First-principles data

DFT-r2SCAN gives cubic Co$_{6}$Sc$_{3}$Si$_{2}$ (Im-3m) a volume of 13.7 Å³ per atom.
DFT-r2SCAN gives orthorhombic CoNi$_{2}$Se$_{4}$ (Imma) an interband ε2 (3 eV) of 11 and an interband ε2 (5 eV) of 5.2.
WC predicts that hexagonal Al$_{2}$PtHf$_{6}$ (P-62m) (remark: doubtful: it includes the strain energy of another functional's geometry) has a formation energy of -0.47 eV per atom.
DFT-r2SCAN predicts that hexagonal CuNaSe (P6$_{3}$/mmc) has a theoretical band gap of 0.50 eV.
DFT-PBEsol gives β-HgS (-1.2% uniaxial strain along [111]) an energy relative to the unstrained cell of 0.746 meV/atom and a uniaxial stress, positive in tension of -0.763 GPa.
DFT-r2SCAN gives orthorhombic Pb$_{2}$PtNa (Cmcm) a states at the Fermi level per eV per atom of its element (Pt 5d) of 0.26, a states at the Fermi level per eV per atom of its element (Pb 6s) of 0.070 and a states at the Fermi level per eV per atom of its element (Pb 6p) of 0.41.
DFT-r2SCAN predicts that CsCuC2 (P42/mmc) has a highest phonon frequency of 1982 cm-1, a mean phonon frequency of 366 cm-1, a Debye temperature of the mean phonon frequency of 701 K, a widest phonon gap of 1299 cm-1, a zero point energy of 68.0 meV/atom and an isochoric specific heat at 298 K of 0.362 J/(g K).
DFT-r2SCAN gives tetragonal Cu$_{3}$PtLa$_{2}$Ge$_{4}$ (P-4m2) a states at Fermi level with spin-orbit coupling of 0.33 per eV per atom.